HSE06+D3 gives HfSeS (#160) a net magnetization of 0.0 μB per atom.
r²SCAN + spin-orbit coupling gives holes in β-LiErO2 a 600 K Seebeck coefficient when doped to 1e+18 carriers per cubic centimeter of 808 uV/K, a 600 K Seebeck coefficient when doped to 1e+19 carriers per cubic centimeter of 610 uV/K, a 600 K Seebeck coefficient when doped to 1e+20 carriers per cubic centimeter of 411 uV/K and a 600 K Seebeck coefficient when doped to 1e+21 carriers per cubic centimeter of 212 uV/K.
OFR2 predicts that Ru2Al3 (I4/mmm) has a D(E) averaged from about 0.4 eV below to about 0.4 eV above E_F of 0.324 states/eV per atom.
hybrid DFT (HSE06) predicts that PbHfSiO5 (C2/c) (-1.5% biaxial strain in the (100) plane) has a calculated band-gap energy of 4.7 eV.